{"formula": "monoclinic Sr2BiInO6", "sg": "P21/c, monoclinic", "xc": "r2SCAN", "electron Frohlich coupling": 1.79, "electron polaron binding [meV]": 96, "electron polaron mass [m_e]": 0.74, "hole Frohlich coupling": 3.96, "hole polaron binding [meV]": 220, "hole polaron mass [m_e]": 6.4}